Computed values

DFT (r2SCAN) gives La2(CN2)3 (C2/m, no. 12) an entropy of lattice vibrations at 50 K of 18 J/(mol K), an entropy of lattice vibrations at 100 K of 62 J/(mol K), an entropy of lattice vibrations at 200 K of 147 J/(mol K), an entropy of lattice vibrations at 298 K of 216 J/(mol K), an entropy of lattice vibrations at 600 K of 360 J/(mol K) and an entropy of lattice vibrations at 1000 K of 482 J/(mol K).
DFT (r2SCAN) gives MgBeSi2P4 (I-4, no. 82) an entropy of lattice vibrations at 50 K of 6.4 J/(mol K), an entropy of lattice vibrations at 100 K of 32.0 J/(mol K), an entropy of lattice vibrations at 200 K of 95.2 J/(mol K), an entropy of lattice vibrations at 298 K of 152.8 J/(mol K), an entropy of lattice vibrations at 600 K of 276.0 J/(mol K) and an entropy of lattice vibrations at 1000 K of 373.6 J/(mol K).
DFT (r2SCAN) predicts that antiperovskite Sc3InN (Pm-3m) has an entropy of lattice vibrations at 50 K of 7.0 J/(mol K), an entropy of lattice vibrations at 100 K of 32.5 J/(mol K), an entropy of lattice vibrations at 200 K of 85.5 J/(mol K), an entropy of lattice vibrations at 298 K of 126.5 J/(mol K), an entropy of lattice vibrations at 600 K of 207.5 J/(mol K) and an entropy of lattice vibrations at 1000 K of 269.5 J/(mol K).
r2SCAN+U gives hexagonal CsNiF3 (P63/mmc) an entropy of lattice vibrations at 50 K of 25.0 J/(mol K), an entropy of lattice vibrations at 100 K of 58.0 J/(mol K), an entropy of lattice vibrations at 200 K of 114.0 J/(mol K), an entropy of lattice vibrations at 298 K of 156.0 J/(mol K), an entropy of lattice vibrations at 600 K of 237.5 J/(mol K) and an entropy of lattice vibrations at 1000 K of 300.0 J/(mol K).
r2SCAN+rVV10 predicts that Ge3AsP2 (C2/m, no. 12) has an entropy of lattice vibrations at 50 K of 18.0 J/(mol K), an entropy of lattice vibrations at 100 K of 54.6 J/(mol K), an entropy of lattice vibrations at 200 K of 122.4 J/(mol K), an entropy of lattice vibrations at 298 K of 172.8 J/(mol K), an entropy of lattice vibrations at 600 K of 271.8 J/(mol K) and an entropy of lattice vibrations at 1000 K of 346.8 J/(mol K).
DFT (r2SCAN) predicts that 2H-CuAlO2 (P63/mmc) has an entropy of lattice vibrations at 50 K of 3.6 J/(mol K), an entropy of lattice vibrations at 100 K of 14.8 J/(mol K), an entropy of lattice vibrations at 200 K of 40.4 J/(mol K), an entropy of lattice vibrations at 298 K of 64.4 J/(mol K), an entropy of lattice vibrations at 600 K of 121.6 J/(mol K) and an entropy of lattice vibrations at 1000 K of 169.2 J/(mol K). Experiment gives CuAlO2 (R-3m) a standard entropy of 67 J/(mol K) (298 K).
r2SCAN+U gives SrV2O(PO4)2 (Pnma, no. 62) an entropy of lattice vibrations at 50 K of 17 J/(mol K), an entropy of lattice vibrations at 100 K of 60 J/(mol K), an entropy of lattice vibrations at 200 K of 155 J/(mol K), an entropy of lattice vibrations at 298 K of 239 J/(mol K), an entropy of lattice vibrations at 600 K of 430 J/(mol K) and an entropy of lattice vibrations at 1000 K of 594 J/(mol K).
r2SCAN+U predicts that CuCoGaO4 (Imma, no. 74) has an entropy of lattice vibrations at 50 K of 4.2 J/(mol K), an entropy of lattice vibrations at 100 K of 22.4 J/(mol K), an entropy of lattice vibrations at 200 K of 72.8 J/(mol K), an entropy of lattice vibrations at 298 K of 120.4 J/(mol K), an entropy of lattice vibrations at 600 K of 225.4 J/(mol K) and an entropy of lattice vibrations at 1000 K of 310.8 J/(mol K).
DFT (r2SCAN) gives Ta4CoP (P4/mcc, no. 124) an entropy of lattice vibrations at 50 K of 16.2 J/(mol K), an entropy of lattice vibrations at 100 K of 61.2 J/(mol K), an entropy of lattice vibrations at 200 K of 138.0 J/(mol K), an entropy of lattice vibrations at 298 K of 191.4 J/(mol K), an entropy of lattice vibrations at 600 K of 292.2 J/(mol K) and an entropy of lattice vibrations at 1000 K of 367.8 J/(mol K).
DFT (r2SCAN) gives AgGa5Se8 (C2, no. 5) an entropy of lattice vibrations at 50 K of 77 J/(mol K), an entropy of lattice vibrations at 100 K of 200 J/(mol K), an entropy of lattice vibrations at 200 K of 392 J/(mol K), an entropy of lattice vibrations at 298 K of 521 J/(mol K), an entropy of lattice vibrations at 600 K of 757 J/(mol K) and an entropy of lattice vibrations at 1000 K of 934 J/(mol K).
DFT (r2SCAN) gives YPt2Si2 (P4/nmm) an entropy of lattice vibrations at 50 K of 20.5 J/(mol K), an entropy of lattice vibrations at 100 K of 59.0 J/(mol K), an entropy of lattice vibrations at 200 K of 121.0 J/(mol K), an entropy of lattice vibrations at 298 K of 164.5 J/(mol K), an entropy of lattice vibrations at 600 K of 247.5 J/(mol K) and an entropy of lattice vibrations at 1000 K of 310.5 J/(mol K).
DFT (r2SCAN) gives BaPr2CoS5 (I4/mcm, no. 140) an entropy of lattice vibrations at 50 K of 36.0 J/(mol K), an entropy of lattice vibrations at 100 K of 110.7 J/(mol K), an entropy of lattice vibrations at 200 K of 228.6 J/(mol K), an entropy of lattice vibrations at 298 K of 309.6 J/(mol K), an entropy of lattice vibrations at 600 K of 460.8 J/(mol K) and an entropy of lattice vibrations at 1000 K of 574.2 J/(mol K).
DFT (r2SCAN) gives CaPdAsO6 (P312, no. 149) an entropy of lattice vibrations at 50 K of 8.1 J/(mol K), an entropy of lattice vibrations at 100 K of 35.1 J/(mol K), an entropy of lattice vibrations at 200 K of 99.0 J/(mol K), an entropy of lattice vibrations at 298 K of 158.4 J/(mol K), an entropy of lattice vibrations at 600 K of 289.8 J/(mol K) and an entropy of lattice vibrations at 1000 K of 398.7 J/(mol K).
r2SCAN+rVV10 predicts that BaCaMgSbAs (Cmc2_1, no. 36) has an entropy of lattice vibrations at 50 K of 26.5 J/(mol K), an entropy of lattice vibrations at 100 K of 74.5 J/(mol K), an entropy of lattice vibrations at 200 K of 145.5 J/(mol K), an entropy of lattice vibrations at 298 K of 192.0 J/(mol K), an entropy of lattice vibrations at 600 K of 277.0 J/(mol K) and an entropy of lattice vibrations at 1000 K of 340.0 J/(mol K).
DFT (r2SCAN) predicts that BaAu2O4 (I4_1/a, no. 88) has an entropy of lattice vibrations at 50 K of 20.3 J/(mol K), an entropy of lattice vibrations at 100 K of 57.4 J/(mol K), an entropy of lattice vibrations at 200 K of 121.8 J/(mol K), an entropy of lattice vibrations at 298 K of 172.9 J/(mol K), an entropy of lattice vibrations at 600 K of 280.0 J/(mol K) and an entropy of lattice vibrations at 1000 K of 366.1 J/(mol K).
DFT (r2SCAN) predicts that Ca6HfO8 (Fm-3m) has an entropy of lattice vibrations at 50 K of 10 J/(mol K), an entropy of lattice vibrations at 100 K of 58 J/(mol K), an entropy of lattice vibrations at 200 K of 186 J/(mol K), an entropy of lattice vibrations at 298 K of 298 J/(mol K), an entropy of lattice vibrations at 600 K of 532 J/(mol K) and an entropy of lattice vibrations at 1000 K of 717 J/(mol K).
r2SCAN+rVV10 predicts that Gd2GeI2 (P-3m1, no. 164) has an entropy of lattice vibrations at 50 K of 38.0 J/(mol K), an entropy of lattice vibrations at 100 K of 97.0 J/(mol K), an entropy of lattice vibrations at 200 K of 174.5 J/(mol K), an entropy of lattice vibrations at 298 K of 222.5 J/(mol K), an entropy of lattice vibrations at 600 K of 308.5 J/(mol K) and an entropy of lattice vibrations at 1000 K of 372.0 J/(mol K).
r2SCAN+rVV10 gives K2ZnBr4 (P2_1, no. 4) an entropy of lattice vibrations at 50 K of 72.8 J/(mol K), an entropy of lattice vibrations at 100 K of 156.8 J/(mol K), an entropy of lattice vibrations at 200 K of 263.9 J/(mol K), an entropy of lattice vibrations at 298 K of 331.1 J/(mol K), an entropy of lattice vibrations at 600 K of 451.5 J/(mol K) and an entropy of lattice vibrations at 1000 K of 540.4 J/(mol K).
r2SCAN+rVV10 predicts that TaF5 (Pnma, no. 62) has an entropy of lattice vibrations at 50 K of 25.2 J/(mol K), an entropy of lattice vibrations at 100 K of 61.2 J/(mol K), an entropy of lattice vibrations at 200 K of 121.2 J/(mol K), an entropy of lattice vibrations at 298 K of 166.2 J/(mol K), an entropy of lattice vibrations at 600 K of 258.0 J/(mol K) and an entropy of lattice vibrations at 1000 K of 331.8 J/(mol K). In experiments on TaF5 (C2/m), the standard entropy is 171.5 J/(mol K) (298 K).
r2SCAN+rVV10 gives WMoTeSeS2 (P3m1) an entropy of lattice vibrations at 50 K of 13.8 J/(mol K), an entropy of lattice vibrations at 100 K of 47.4 J/(mol K), an entropy of lattice vibrations at 200 K of 114.0 J/(mol K), an entropy of lattice vibrations at 298 K of 164.4 J/(mol K), an entropy of lattice vibrations at 600 K of 262.8 J/(mol K) and an entropy of lattice vibrations at 1000 K of 337.8 J/(mol K).
r2SCAN+rVV10 predicts that Ag2CuSbSe4 (I-42m, no. 121) has an entropy of lattice vibrations at 50 K of 78.4 J/(mol K), an entropy of lattice vibrations at 100 K of 163.2 J/(mol K), an entropy of lattice vibrations at 200 K of 281.6 J/(mol K), an entropy of lattice vibrations at 298 K of 356.8 J/(mol K), an entropy of lattice vibrations at 600 K of 493.6 J/(mol K) and an entropy of lattice vibrations at 1000 K of 595.2 J/(mol K).
DFT (r2SCAN) gives LaO2 (P-1, no. 2) an entropy of lattice vibrations at 50 K of 6.9 J/(mol K), an entropy of lattice vibrations at 100 K of 22.8 J/(mol K), an entropy of lattice vibrations at 200 K of 53.7 J/(mol K), an entropy of lattice vibrations at 298 K of 77.4 J/(mol K), an entropy of lattice vibrations at 600 K of 124.8 J/(mol K) and an entropy of lattice vibrations at 1000 K of 162.0 J/(mol K).
DFT (r2SCAN) predicts that Sr2SnO(PO4)2 (C2/c) has an entropy of lattice vibrations at 50 K of 21 J/(mol K), an entropy of lattice vibrations at 100 K of 74 J/(mol K), an entropy of lattice vibrations at 200 K of 179 J/(mol K), an entropy of lattice vibrations at 298 K of 266 J/(mol K), an entropy of lattice vibrations at 600 K of 459 J/(mol K) and an entropy of lattice vibrations at 1000 K of 624 J/(mol K).
r2SCAN+U gives InCrVF6 (P312, no. 149) an entropy of lattice vibrations at 50 K of 36.0 J/(mol K), an entropy of lattice vibrations at 100 K of 86.4 J/(mol K), an entropy of lattice vibrations at 200 K of 175.5 J/(mol K), an entropy of lattice vibrations at 298 K of 246.6 J/(mol K), an entropy of lattice vibrations at 600 K of 389.7 J/(mol K) and an entropy of lattice vibrations at 1000 K of 501.3 J/(mol K).